{"compound": "Al4CdSb4S", "space_group": "R3m", "method": "r2SCAN+rVV10 and r2SCAN", "most intense Raman peak [1/cm]": 323, "percent area of the most intense Raman band": 18, "absolute Raman scattering efficiency of the strongest line [×10⁻⁹ per cm per sr]": 780, "Raman efficiency summed over all modes [×10⁻⁹ per cm per sr]": 4400, "orientationally averaged clamped-ion permittivity": 9.19}
{"compound": "LaSrAsS", "space_group": "R3m", "method": "r2SCAN+rVV10 and r2SCAN", "most intense Raman peak [1/cm]": 171, "percent area of the most intense Raman band": 82, "absolute Raman scattering efficiency of the strongest line [×10⁻⁹ per cm per sr]": 5700, "Raman efficiency summed over all modes [×10⁻⁹ per cm per sr]": 7000, "orientationally averaged clamped-ion permittivity": 7.63}
{"compound": "Al2AuAgTe4", "space_group": "I-42m", "method": "r2SCAN+rVV10 and r2SCAN", "most intense Raman peak [1/cm]": 145, "percent area of the most intense Raman band": 59, "absolute Raman scattering efficiency of the strongest line [×10⁻⁹ per cm per sr]": 4200, "Raman efficiency summed over all modes [×10⁻⁹ per cm per sr]": 7200, "orientationally averaged clamped-ion permittivity": 8.89}
{"compound": "Ta6Sr3Si4O26", "space_group": "P-62m", "method": "DFT-r2SCAN", "most intense Raman peak [1/cm]": 71, "percent area of the most intense Raman band": 11, "absolute Raman scattering efficiency of the strongest line [×10⁻⁹ per cm per sr]": 40, "Raman efficiency summed over all modes [×10⁻⁹ per cm per sr]": 360, "orientationally averaged clamped-ion permittivity": 3.77}
{"compound": "AgAlSnTe4", "space_group": "I-4", "method": "r2SCAN+rVV10 and r2SCAN", "most intense Raman peak [1/cm]": 126, "percent area of the most intense Raman band": 33, "absolute Raman scattering efficiency of the strongest line [×10⁻⁹ per cm per sr]": 25000, "Raman efficiency summed over all modes [×10⁻⁹ per cm per sr]": 74000, "orientationally averaged clamped-ion permittivity": 9.63}
{"compound": "PbSe2", "space_group": "Pa-3", "method": "r2SCAN+rVV10 and r2SCAN", "most intense Raman peak [1/cm]": 119, "percent area of the most intense Raman band": 70, "absolute Raman scattering efficiency of the strongest line [×10⁻⁹ per cm per sr]": 67000, "Raman efficiency summed over all modes [×10⁻⁹ per cm per sr]": 95000, "orientationally averaged clamped-ion permittivity": 11.25}
{"compound": "Al2ZnTe2Se2", "space_group": "P1", "method": "r2SCAN+rVV10 and r2SCAN", "most intense Raman peak [1/cm]": 123, "percent area of the most intense Raman band": 55, "absolute Raman scattering efficiency of the strongest line [×10⁻⁹ per cm per sr]": 2400, "Raman efficiency summed over all modes [×10⁻⁹ per cm per sr]": 4300, "orientationally averaged clamped-ion permittivity": 6.59}
{"compound": "In2GeTe4", "space_group": "I-4", "method": "r2SCAN+rVV10 and r2SCAN", "most intense Raman peak [1/cm]": 113, "percent area of the most intense Raman band": 56, "absolute Raman scattering efficiency of the strongest line [×10⁻⁹ per cm per sr]": 57000, "Raman efficiency summed over all modes [×10⁻⁹ per cm per sr]": 100000, "orientationally averaged clamped-ion permittivity": 10.83}
{"compound": "MgSr2Ge2O7", "space_group": "P-42_1m", "method": "DFT-r2SCAN", "most intense Raman peak [1/cm]": 770, "percent area of the most intense Raman band": 35, "absolute Raman scattering efficiency of the strongest line [×10⁻⁹ per cm per sr]": 73, "Raman efficiency summed over all modes [×10⁻⁹ per cm per sr]": 210, "orientationally averaged clamped-ion permittivity": 2.91}
{"compound": "Nb2CaO6", "space_group": "C2/m", "method": "DFT-r2SCAN", "most intense Raman peak [1/cm]": 862, "percent area of the most intense Raman band": 25, "absolute Raman scattering efficiency of the strongest line [×10⁻⁹ per cm per sr]": 380, "Raman efficiency summed over all modes [×10⁻⁹ per cm per sr]": 1500, "orientationally averaged clamped-ion permittivity": 3.96}
{"compound": "LiPr2C2N4F3", "space_group": "C2/c", "method": "DFT-r2SCAN", "most intense Raman peak [1/cm]": 1326, "percent area of the most intense Raman band": 11, "absolute Raman scattering efficiency of the strongest line [×10⁻⁹ per cm per sr]": 96, "Raman efficiency summed over all modes [×10⁻⁹ per cm per sr]": 900, "orientationally averaged clamped-ion permittivity": 3.63}
{"compound": "Ca2Si5N8", "space_group": "Cc", "method": "DFT-r2SCAN", "most intense Raman peak [1/cm]": 154, "percent area of the most intense Raman band": 9, "absolute Raman scattering efficiency of the strongest line [×10⁻⁹ per cm per sr]": 14, "Raman efficiency summed over all modes [×10⁻⁹ per cm per sr]": 150, "orientationally averaged clamped-ion permittivity": 4.06}